| Crystal | Symmetry | Method | Result |
|---|---|---|---|
| Fe$_{2}$P$_{3}$O$_{10}$Cl | C2 | r2SCAN meta-GGA | unit cell volume (Z = 2) 512.0 Å³ |
| Se$_{5}$S$_{3}$ | P1 | r²SCAN+D3(BJ) | volume of the conventional unit cell (Z = 1) 222.2 Å³ |
| AgCu$_{5}$ | P4/mmm | EAM (force field) | unit-cell volume 78.20 Å³; number of formula units Z 1 |
| ScFe$_{6}$Ga$_{6}$ | Immm | DFT (PBE) | unit cell volume (26 atoms) 361.1 Å³ |
| Co$_{4}$GeSi$_{3}$ | R3 | DFT (PBEsol) | cell volume (hexagonal axes, 24 atoms) 261.4 Å³ |
| PbMn$_{2}$Cl$_{6}$ | P$\bar{3}$1m | r2SCAN meta-GGA | volume of the unit cell 230.6 Å³; number of atoms in the cell 9 |
| Cr$_{2}$TiO$_{5}$ | Cc | r²SCAN+rVV10 | cell volume V (32 atoms) 321.9 Å³ |
| BaPd$_{5}$Sn$_{3}$ | Cmcm | r2SCAN meta-GGA | conventional cell volume 780.1 Å³; number of formula units Z 4 |
| Hf$_{2}$TiS$_{6}$ | P$\bar{3}$m1 | PBE+D3(BJ) | cell volume V (9 atoms) 183.8 Å³ |
| Ti$_{4}$FeRh | P4/mmm | DFT (PBEsol) | volume of the conventional unit cell 85.59 Å³; number of formula units Z 1 |
| trirubidium phosphide | P6/mmm | PET-OMat-S (machine-learned potential) | volume of the unit cell (Z = 1) 223.1 Å³ |
| Na$_{2}$CdSiS$_{4}$ | I$\bar{4}$ | r2SCAN meta-GGA | volume of the conventional unit cell 385.8 Å³; number of formula units Z 2; volume per atom 24.11 Å³ |
| ZB indium(III) phosphide | - | DFT-LDA | unit cell volume (8 atoms) 197.5 Å³ |
| Ta$_{3}$NbN$_{4}$O$_{4}$ | Cm | vdW-DF-C09 | unit-cell volume 323.0 Å³; number of formula units Z 2 |
| WC-type zirconium monotelluride | - | r2SCAN meta-GGA | cell volume 48.70 Å³; number of atoms in the cell 2 |
| β-tungsten oxide (W$_{10}$O$_{29}$) | - | revPBE | volume of the conventional unit cell (78 atoms) 1124 Å³ |